Simulation summary

| Compound | Symmetry | Case | Method | Remark | Result |
|---|---|---|---|---|---|
| BaIr2B2 | I4/mmm | - | r2SCAN | - | electric field gradient (EFG) Vzz at barium nuclei -20.3 ×10²¹ V/m²; EFG asymmetry parameter η at the Ba site 0.00; magnitude of e²qQ/h at the Ba site 116 MHz; highest NQR transition frequency for Ba 57.8 MHz; electric field gradient (EFG) Vzz at boron nuclei 1.28 ×10²¹ V/m²; EFG asymmetry parameter η at the B site 0.00 |
| manganese(II) hexacyanoosmate(II) | P3̄1m | - | r2SCAN | - | EFG asymmetry parameter η at the Mn site 0.00; EFG asymmetry parameter η at the C site 0.14 |
| RuRh₃Co₂Al₆ intermetallic | P4/mmm | neutral point defect V_Rh (next to 8 Al, 2 Co and 4 Rh), pure-element reservoirs, 48-atom supercell | PET-OMat-S (machine-learned potential) | - | defect formation enthalpy ΔHf 2.40 eV |
| barium rhenium oxide Ba₂ReO₅ | Pnma | - | r2SCAN | - | root-mean-square displacement of Ba along one axis at 0 K 0.038 Å; root-mean-square displacement of Re along one axis at 0 K 0.028 Å; root-mean-square displacement of O along one axis at 0 K 0.063 Å |
| amorphous Zr58Hf42 oxynitride with 20% N | - | - | r²SCAN+rVV10 | a learned potential made the glass | κ_min (Cahill-Pohl, 300 K) 0.98 W/(m·K); high-temperature k_min from the Cahill model 1.1 W/(m·K); longitudinal speed of sound 5.34 km s⁻¹; transverse sound velocity vt 2.77 km s⁻¹ |
| rubidium cerium manganese oxide RbCeMnO₄ | Imma | - | r²SCAN+SOC | - | orbital contribution to the Ce magnetic moment with spins oriented along the a axis -0.018 μ_B; Ce orbital magnetic moment (spin quantization axis along b) -0.030 μ_B; Mn orbital magnetic moment (spin quantization axis along b) -0.021 μ_B |
| strontium yttrium scandium telluride SrYScTe₄ | P2/m | +1.6% isotropic strain within the (001) plane | PET-OMAD-S (machine-learned potential) | - | cell volume per atom 35.1 A^3/atom |
| rubidium platinum neptunium oxide Rb₂PtNp₃O₁₂ | R3̄m | - | r2SCAN | - | magnetization M 0.06 μB per atom |
| CuAg₂Au₅ intermetallic | I4/mmm | - | r2SCAN | - | dNN(Au–Au) 2.83 Å; nearest-neighbour Cu–Au distance 2.83 Å; dNN(Ag–Ag) 2.86 Å |
| TiNb₅ intermetallic | Cmmm | pressure: 7.5 GPa | PBEsol | without LO-TO splitting | top zone-centre optical mode 238 cm-1 |
| KSc(C₂O₄)₂·2H₂O | P6₂22 | - | r²SCAN+rVV10 | - | n(C 2p) per atom summed over filled states 1.9; barycentre of the filled part of the C 2p band referenced to the valence band edge Ev -6.15 eV; n(O 2p) per atom summed over filled states 4.8; barycentre of the filled part of the O 2p band referenced to the valence band edge Ev -2.93 eV |
| Sc₄GaB₃O₁₂ | P1̄ | - | vdW-DF-C09 | doubtful: it includes the strain energy of another functional's geometry | formation energy -2.83 eV per atom |
| Co₅SbO₈ | C2/c | - | r²SCAN+U | - | bulk-to-shear modulus ratio 2.67; longitudinal sound velocity 6.52 km s⁻¹; transverse sound velocity 3.26 km s⁻¹; average acoustic velocity 3.66 km s⁻¹; Debye temperature θD 488 K; theoretical minimum κL 1.5 W/(m·K) |
| ZrSnSi₂O₈ | I4̄ | -1.5% isotropic strain within the (001) plane | r2SCAN | doubtful | harmonic mean of the directional hole effective masses 1.723 mₑ |
| Pmc21 InGaN2(100) [wurtzite (11-20)] on P4mm BaTiO3(100) | - | - | r²SCAN+rVV10 with HSE06 band edges | - | valence band offset (film relative to the substrate) 1.19 eV; conduction band offset (film relative to the substrate) -0.504 eV |
| SrCaMgSbP | Cmc2₁ | hole-type charge carriers | r²SCAN+SOC | The undoped crystal's own electrons and holes change the coefficient by 10 μV/K or more up to 10¹⁸ per cm³ at 900 K, and the second set's often at heavier doping and lower temperature too. Those values hang on the gap, and on giving electrons and holes the same relaxation time. r2SCAN usually makes a gap too narrow. HSE06 gives these bands a gap of 1.39 eV | 300 K Seebeck coefficient when doped to 1e+18 carriers per cubic centimeter 490 μV/K; 300 K Seebeck coefficient when doped to 1e+19 carriers per cubic centimeter 296 μV/K; 300 K Seebeck coefficient when doped to 1e+20 carriers per cubic centimeter 130 μV/K; 300 K Seebeck coefficient when doped to 1e+21 carriers per cubic centimeter 35 μV/K |